With HSE06, we obtain for NaDyCu2F8 in I422 (remark: 4f moments left out) a largest sphere-integrated Cu moment magnitude of 0.82 μB.